Simulation summary

According to r2SCAN, Pd8Ga2Te in Immm has a principal component of the electric field gradient at the gallium site of 2.23 ×10²¹ V/m², an EFG asymmetry parameter η at the Ga site of 0.46, an absolute value of the nuclear quadrupole coupling constant of gallium of 9.22 MHz, a highest nuclear quadrupole resonance frequency of gallium of 4.77 MHz, a principal component of the electric field gradient at the tellurium site of 3.82 ×10²¹ V/m² and an EFG asymmetry parameter η at the Te site of 0.35.

According to r2SCAN with spin–orbit coupling, NaIF4 in I4/mcm has a hole-band spin splitting of 0.00 meV, a VB spin-splitting coefficient α of 0.00 eV Å, a conduction-band split-off energy of 0.48 eV, a magnitude of the conduction-band spin splitting of 0.00 meV and a spin-splitting strength α in the conduction band of 0.00 eV Å.

According to r2SCAN-L, Pd4Ni in I4/mmm, No. 139 has a magnetization M of 0.4 μB per atom.

At the r2SCAN with HSE06 band edges level, a B-for-C substitution in LiCa2C3H in P4/mbm, No. 127 (2d site at (0, 0.5, 0)) (remark: further charges may be stable) shows a no. of unpaired e⁻ (charge 0) of 1 and a no. of unpaired e⁻ (charge -1) of 0.00.

According to r2SCAN with spin–orbit coupling, Ni5Pt2Sb in Fmmm, No. 69 has a magnetocrystalline anisotropy field μ₀H_A of 42 T, a hardness parameter κ of 8.13 and a spin magnetization of 0.32 T.

According to r2SCAN with HSE06 band edges, a Ni-for-Ti substitution in rutile TiO2 in P4_2/mnm, No. 136 (remark: further charges may be stable) has a no. of unpaired e⁻ (charge 0) of 0.00, a no. of unpaired e⁻ (charge -1) of 1 and a no. of unpaired e⁻ (charge -2) of 2.

At the r2SCAN level, LaCu2Ga in P6_3/mmc, No. 194 shows an interband imaginary permittivity ε″ at 3 eV of 7.8 and an interband imaginary permittivity ε″ at 5 eV of 6.1.

At the r2SCAN level, NaBiWMoO8 in I-4, No. 82 shows a conduction-band effective mass of 1.30 mₑ.

According to HSE06 with spin–orbit coupling, electrons in Bi3In3S8 in R-3m has a Seebeck coefficient at 600 K and a carrier concentration of 1e+18 cm⁻³ of -7 uV/K, a Seebeck coefficient at 600 K and a carrier concentration of 1e+19 cm⁻³ of -7 uV/K, a Seebeck coefficient at 600 K and a carrier concentration of 1e+20 cm⁻³ of -7 uV/K and a Seebeck coefficient at 600 K and a carrier concentration of 1e+21 cm⁻³ of -4 uV/K.

According to r2SCAN, SrYIr4 in F-43m has a ΔEf of -0.6 eV atom⁻¹.

At the r2SCAN with spin–orbit coupling level, InS in Pnnm, No. 58 shows an intrinsic a-axis conductivity per unit relaxation time (σa/τ) at T = 900 K of 0.00010 ×10¹⁸ per Ω m s, a conductivity-to-relaxation-time ratio (undoped, b direction, 900 K) of 0.00013 ×10¹⁸ per Ω m s and an intrinsic σ/τ along c at 900 K of 9.9e-05 ×10¹⁸ per Ω m s.

At the r2SCAN level, RhSe2 in Pnnm, No. 58 shows a plasma frequency of 4.16 eV, a square root of the mean-square Fermi velocity of 4.00 ×10⁵ m/s, a resistivity–mean free path product (ρλ) of 12.2 ×10⁻¹⁶ Ω m², a minimum plasma frequency of 3.85 eV, an ωp,max of 4.35 eV and a ρλ along the most favorable axis of 11.5 ×10⁻¹⁶ Ω m².

At the r2SCAN level, Y2MgIrO6 in P2_1/c, No. 14 shows an energy above the convex hull of 31 meV atom⁻¹, an E_coh of 6.21 eV atom⁻¹, a calculated density of 7.12 g cm⁻³, a SOC-corrected formation energy of -2.812 eV atom⁻¹ and an E_coh with spin-orbit coupling of 6.14 eV atom⁻¹.

According to DD-r2SCANH, GaAl2P3 in P3m1 (-2.4% uniaxial strain along [0001], other dimensions held) has a calculated bandgap of 2.2 eV.

According to r2SCAN+rVV10, CsPrZnTe3 in Cmcm, No. 63 has a ΔEf of -1.3 eV atom⁻¹.

According to HSE06, the complex formed by a Ga-for-Al substitution and an O monovacancy in sapphire (Al2O3) has a binding energy of the complex for Fermi level at the valence band maximum (positive means attraction) of 0.07 eV, a binding energy of the complex for Fermi level in the middle of the gap (positive means attraction) of 1.29 eV and a binding energy of the complex for neutral defects (positive means attraction) of 1.29 eV.

At the r2SCAN+rVV10 level, cubic CsK2Sb shows a Cs phonon band center of 44 1/cm, a K phonon band center of 102 1/cm and a Sb phonon band center of 69 1/cm.

According to HSE06 with spin–orbit coupling, Na2AgAs in Cmcm, No. 63 has a thermoelectric power of the undoped crystal parallel to the a axis at 600 K of -273 uV/K, a thermoelectric power of the undoped crystal parallel to the a axis at 900 K of -314 uV/K, a Sb (undoped, 600 K) of -552 uV/K, a Sb (undoped, 900 K) of -361 uV/K, a Seebeck tensor component Scc at 600 K without doping of -486 uV/K and a Seebeck tensor component Scc at 900 K without doping of -337 uV/K.

At the r2SCAN level, the (01-12) Fe3CoSi4 surface in R3, No. 146 (top layer Si, then FeSi and Fe) shows a work function Φ of 5.0 eV.

According to r2SCAN, Sr4Pt9Al24 in P-1, No. 2 has a mean net atomic charge of Sr from Bader analysis of 1.25 e.

At the r2SCAN level, Ba2CaUO6 in C2/m, No. 12 shows an energy above the convex hull of 0.0 meV atom⁻¹, an E_coh of 6.26 eV atom⁻¹, a calculated density of 6.58 g cm⁻³ and a SOC-corrected formation energy of -3.422 eV atom⁻¹. Experimentally, Ba2CaUO6 (perovskite type) has a formation enthalpy of -3295.8 kJ/mol (298.15 K, solution calorimetry).

At the r2SCAN+U and HSE06 level, SrSnVO5 in C2/c, No. 15 shows a ν of the strongest IR band of 705 1/cm, an intensity of the strongest IR band of 1367 km/mol, a total infrared absorption intensity of 7193 km/mol and a wavenumber of the highest-lying longitudinal polar phonon of 841 1/cm.

At the r2SCAN+rVV10 level, monoclinic ZrTe3(001) on a tetragonal FePt(001) substrate shows a work per unit area to separate the interface into two free surfaces of 2.01 J/m2, a closest atomic contact across the interface of 2.57 angstrom and a contact potential difference Φ(film) − Φ(substrate) of 0.377 eV.

At the r2SCAN level, PdPt14Cu in Amm2 shows a principal component of the electric field gradient at the palladium site of 1.26 ×10²¹ V/m², an absolute value of the nuclear quadrupole coupling constant of palladium of 20.2 MHz, a highest nuclear quadrupole resonance frequency of palladium of 6.03 MHz, a principal component of the electric field gradient at the copper site of 0.73 ×10²¹ V/m² and an EFG asymmetry parameter η at the Cu site of 0.06.